| Formula | Space group | Case | Functional | Result |
|---|---|---|---|---|
| W2Zr | Fd-3m | - | DFT (PBEsol) | bulk modulus B 226 GPa |
| La2N2Se | C2/c | mobile electrons | HSE06 + spin-orbit coupling | peak τ-scaled power factor σS²/τ at 300 K under the constraint abs(S) ≥ 100 μV K⁻¹ 18 ×10¹⁰ W/(m K² s) |